Computed values

HSE06 + spin-orbit coupling predicts that the AlAs0.125P0.75Sb0.125/Si0.125Ge0.75Sn0.125 heterojunction, coherently strained to (110)-oriented GaAs has a hole barrier from AlAs0.125P0.75Sb0.125 into Si0.125Ge0.75Sn0.125 of -1.325 eV, a theoretical energy gap of AlAs0.125P0.75Sb0.125 of 1.676 eV and a theoretical energy gap of Si0.125Ge0.75Sn0.125 of 0.481 eV.

a dielectric-dependent hybrid + spin-orbit coupling gives the β-AlGa0.75In0.25O3/β-Ga0.75Al1.25O3 heterojunction, coherently strained to (001)-oriented β-Ga0.75Al1.25O3 (remark: this method failed a lab check: barrier for holes) a hole barrier from β-AlGa0.75In0.25O3 into β-Ga0.75Al1.25O3 of 0.111 eV.

HSE06 + spin-orbit coupling gives In0.125Ga0.875N/In0.3125Al0.6875N on GaN(0001) (remark: this method failed a lab check: barrier for holes) a hole barrier from In0.125Ga0.875N into In0.3125Al0.6875N of 0.0164 eV.

HSE06 + spin-orbit coupling predicts that the Ga0.0625Al0.9375N/Ga0.625Al0.375N heterojunction, coherently strained to (0001)-oriented AlN (remark: this method failed a lab check: barrier for holes) has a hole barrier from Ga0.0625Al0.9375N into Ga0.625Al0.375N of -0.505 eV.

a dielectric-dependent hybrid + spin-orbit coupling predicts that the β-Ga1.5Al0.5O3/β-Al1.5In0.25Ga0.25O3 heterojunction, coherently strained to (001)-oriented β-Ga1.5Al0.5O3 (remark: this method failed a lab check: barrier for holes) has a hole barrier from β-Ga1.5Al0.5O3 into β-Al1.5In0.25Ga0.25O3 of 0.289 eV.

a dielectric-dependent hybrid + spin-orbit coupling predicts that the SrSn0.5Zr0.5O3/PbSnO3 heterojunction, coherently strained to (001)-oriented PbSnO3 has a hole barrier from SrSn0.5Zr0.5O3 into PbSnO3 of -1.218 eV, a theoretical energy gap of SrSn0.5Zr0.5O3 of 6.728 eV and a theoretical energy gap of PbSnO3 of 3.003 eV.

a dielectric-dependent hybrid + spin-orbit coupling predicts that the BaZrO3/Sr0.5Pb0.5Zr0.75Sn0.25O3 heterojunction, coherently strained to (001)-oriented Sr0.5Pb0.5Zr0.75Sn0.25O3 has a hole barrier from BaZrO3 into Sr0.5Pb0.5Zr0.75Sn0.25O3 of -1.091 eV, a theoretical energy gap of BaZrO3 of 5.285 eV and a theoretical energy gap of Sr0.5Pb0.5Zr0.75Sn0.25O3 of 4.372 eV.

a dielectric-dependent hybrid + spin-orbit coupling gives the KNb0.5Ta0.5O3/AgTaO3 heterojunction, coherently strained to (001)-oriented KNb0.5Ta0.5O3 a hole barrier from KNb0.5Ta0.5O3 into AgTaO3 of -0.579 eV, a theoretical energy gap of KNb0.5Ta0.5O3 of 3.288 eV and a theoretical energy gap of AgTaO3 of 3.228 eV.

HSE06 + spin-orbit coupling gives the GaAs/Al0.375Ga0.625P0.8125Sb0.1875 heterojunction, coherently strained to (110)-oriented GaAs a hole barrier from GaAs into Al0.375Ga0.625P0.8125Sb0.1875 of 0.228 eV, a theoretical energy gap of GaAs of 1.304 eV and a theoretical energy gap of Al0.375Ga0.625P0.8125Sb0.1875 of 1.659 eV.

HSE06 + spin-orbit coupling gives the GaAs/Al0.5625In0.4375P heterojunction, coherently strained to (110)-oriented GaAs a hole barrier from GaAs into Al0.5625In0.4375P of 0.796 eV, a theoretical energy gap of GaAs of 1.30 eV and a theoretical energy gap of Al0.5625In0.4375P of 2.20 eV.

a dielectric-dependent hybrid + spin-orbit coupling predicts that the β-Ga1.25Al0.75O3/β-Ga0.75Al1.25O3 heterojunction, coherently strained to (−201)-oriented β-Al1.5Ga0.5O3 (remark: this method failed a lab check: barrier for holes) has a hole barrier from β-Ga1.25Al0.75O3 into β-Ga0.75Al1.25O3 of 0.155 eV.

a dielectric-dependent hybrid + spin-orbit coupling predicts that the SrSn0.25Hf0.75O3/PbSn0.75Hf0.25O3 heterojunction, coherently strained to (001)-oriented BaZr0.75Sn0.25O3 has a hole barrier from SrSn0.25Hf0.75O3 into PbSn0.75Hf0.25O3 of -0.916 eV, a theoretical energy gap of SrSn0.25Hf0.75O3 of 6.193 eV and a theoretical energy gap of PbSn0.75Hf0.25O3 of 3.349 eV.

HSE06 + spin-orbit coupling predicts that the MgSe/Ga0.3125In0.6875P heterojunction, coherently strained to (110)-oriented InP has a hole barrier from MgSe into Ga0.3125In0.6875P of -1.482 eV, a theoretical energy gap of MgSe of 3.533 eV and a theoretical energy gap of Ga0.3125In0.6875P of 1.230 eV.

a dielectric-dependent hybrid + spin-orbit coupling gives β-Al1.25In0.25Ga0.5O3/β-Al1.25Ga0.75O3 on β-Al0.75Ga1.25O3(−201) (remark: this method failed a lab check: barrier for holes) a hole barrier from β-Al1.25In0.25Ga0.5O3 into β-Al1.25Ga0.75O3 of 0.255 eV.